| Formula | Space group | Theory | Remark | Result |
|---|---|---|---|---|
| orthorhombic BaH2 (001)/trigonal La2O3 (0001) interface | - | r2SCAN+rVV10 with HSE06 band edges | - | ΔE_v (BaH2 relative to La2O3) 0.99 eV |
| CuGaTeSe | Cc, no. 9 | r2SCAN+rVV10 and r2SCAN | signs depend on the cell's orientation | piezoelectric constant d11 -0.4 pC/N; piezoelectric constant d12 0.2 pC/N; piezoelectric constant d13 -0.1 pC/N; piezoelectric constant d15 1.6 pC/N; piezoelectric constant d24 -1.5 pC/N; piezoelectric constant d26 1.1 pC/N |